DFT results

Ti3TaTe8 (R-3m)
functional: r2SCAN+rVV10
λ at the reflectance dip: 620 nm
reflectance at the dip: 26 %